formula  space group  functional  mean Bader basin volume (Ba) [Å³]  mean Bader basin volume (Cu) [Å³]  mean Bader basin volume (Ti) [Å³]  mean Bader basin volume (O) [Å³]
Ba4Cu3TiO9  Pm-3n  r2SCAN+U  22.1  12.6  7.0  12.5